trigonal Ti10GeSb6 (P-31m) by r²SCAN -> ΔHf -0.62 eV/atom
rhombohedral Ga3Al2NSb4 (R3m) by PET-OMAD-S (machine-learned potential) -> ΔHf 0.09 eV/atom
trigonal CuMgCrTe3 (P3m1) by r2SCAN+rVV10 -> ΔHf -0.49 eV/atom
orthorhombic CsVO3 (Pbcm) by rev-vdW-DF2 -> ΔHf -2.50 eV/atom
orthorhombic ordered Ge0.5Si0.5O2 (Cmmm) by r²SCAN -> ΔHf -2.37 eV/atom
triclinic Fr3CoF6 (P-1) by r2SCAN+U -> ΔHf -2.67 eV/atom
orthorhombic TiVS2 (Pmma) by r²SCAN -> ΔHf -1.40 eV/atom
orthorhombic Ce2HfGeN5 (Cmc21) by r²SCAN -> ΔHf -1.35 eV/atom
MgAg4Ga3 (C2/m) by r²SCAN -> ΔHf -0.01 eV/atom
monoclinic H4B2O4 (P21/c) by r2SCAN+D3 -> ΔHf -1.43 eV/atom [experimental value: H4B2O4 (phase not stated): formation enthalpy -335.6 kcal/mol (single crystal, 298 K, reaction calorimetry)]
tetragonal Cs4GaI5 (I4) by r2SCAN+rVV10 -> ΔHf -1.44 eV/atom
tetragonal Ba2CaF6 (I4/mmm) by vdW-DF2 -> ΔHf -4.40 eV/atom
BaZnAsI (R-3m) by PET-OMat-S+D3(BJ) (machine-learned potential) -> ΔHf -1.09 eV/atom
orthorhombic ErSeBr (Pmmn) by rVV10 (remark: not the ground state; doubtful) -> ΔHf -1.97 eV/atom
orthorhombic Hf2MoB2 (Immm) by r²SCAN -> ΔHf -0.62 eV/atom
tetragonal PbAg2Se2 (I4/mmm) by MS0 -> ΔHf -0.14 eV/atom
monoclinic NaV2Te4 (C2/m) by PBEsol -> ΔHf -0.46 eV/atom
Tl2HgPaBr6 (P1) by r2SCAN+rVV10 -> ΔHf -1.18 eV/atom
monoclinic MnTcO4Br (C2/m) by r2SCAN+U -> ΔHf -1.63 eV/atom
monoclinic Ca2Si3 (C2/m) by PBEsol -> ΔHf -0.18 eV/atom
rhombohedral ordered ZnSe0.8S0.2 (R3m) by HSE06 -> ΔHf -0.89 eV/atom
monoclinic Sb2O3 (P21/c) by r2SCAN+rVV10 -> ΔHf -1.42 eV/atom [experimental value: Sb2O3 (II, octahedral, Fd-3m): formation enthalpy -166.6 kcal/mol (298 K)]
AlB2-type YbB2 by r²SCAN -> ΔHf -0.49 eV/atom
orthorhombic Mg5HfAu6 (Immm) by r²SCAN -> ΔHf -0.59 eV/atom
hexagonal Mg14MnZn (P-6m2) by r²SCAN -> ΔHf 0.02 eV/atom
orthorhombic Hf2ZrO (Cmmm) by r²SCAN -> ΔHf -1.47 eV/atom
KCd4As3 (R-3m) by r2SCAN+rVV10 -> ΔHf -0.34 eV/atom
trigonal ScInPbI6 (P312) by SevenNet-l3i5 (machine-learned potential) -> ΔHf -1.00 eV/atom
Ti3CrC4 (R-3m) by r²SCAN (remark: doubtful: it includes the strain energy of another functional's geometry) -> ΔHf -0.74 eV/atom
CoAu2Ga2 (P3m1) by PBEsol -> ΔHf -0.07 eV/atom
monoclinic K2TbScTe4 (P2/m) by r2SCAN+rVV10 -> ΔHf -1.56 eV/atom
tetragonal Y3Pd12Al (P4/mmm) by r²SCAN -> ΔHf -0.81 eV/atom